Simulation summary

r²SCAN+U gives FeReO₅ (Cmc2₁) a crystallographic density D_x of 4.46 g/cc. r²SCAN gives Th₃O₄NH (P3m1) a crystallographic density D_x of 9.73 g/cc, an E_hull (compound itself excluded from the hull) of 8 meV/atom and a cohesive energy per atom of 7.31 eV per atom. r²SCAN+U gives Sr4NiTaO8 (Imma) a crystallographic density D_x of 6.15 g/cc and an E_hull (compound itself excluded from the hull) of -19 meV/atom. PBE predicts that Cs₂CrO₃S (C2/m) has a crystallographic density D_x of 3.33 g/cc, an E_hull (compound itself excluded from the hull) of 5 meV/atom and a cohesive energy per atom of 4.34 eV per atom. LDA predicts that Sc₂OsIn (Fm3̄m) has a crystallographic density D_x of 9.21 g/cc and a density of states at the Fermi level of 0.54 per eV per atom. r²SCAN gives CaZnGa (P6̄m2) a crystallographic density D_x of 4.59 g/cc, an E_hull (compound itself excluded from the hull) of 17 meV/atom, a cohesive energy per atom of 2.60 eV per atom and a density of states at the Fermi level of 0.38 per eV per atom. r²SCAN+rVV10 gives Y2O2(O2) (P-3m1) a crystallographic density D_x of 4.96 g/cc, an E_hull (compound itself excluded from the hull) of 133 meV/atom and a cohesive energy per atom of 6.51 eV per atom. r²SCAN gives Ti₂Cu₂In (I4/mmm) a crystallographic density D_x of 7.15 g/cc, a cohesive energy per atom of 4.06 eV per atom and a density of states at the Fermi level of 0.58 per eV per atom. r²SCAN gives HfZrSi₄ (Amm2) a crystallographic density D_x of 6.42 g/cc, an E_hull (compound itself excluded from the hull) of 4 meV/atom, a cohesive energy per atom of 5.73 eV per atom and a density of states at the Fermi level of 0.21 per eV per atom. PBE gives LiBe₂AlS₄ (Pmn2₁) a crystallographic density D_x of 2.20 g/cc, an E_hull (compound itself excluded from the hull) of 44 meV/atom and a cohesive energy per atom of 4.23 eV per atom. r²SCAN predicts that LaTiSbO₆ (P312) has a crystallographic density D_x of 5.48 g/cc and a cohesive energy per atom of 5.98 eV per atom. rev-vdW-DF2 predicts that ScAlSe₃ (C2/m) has a crystallographic density D_x of 4.12 g/cc and an E_hull (compound itself excluded from the hull) of 37 meV/atom.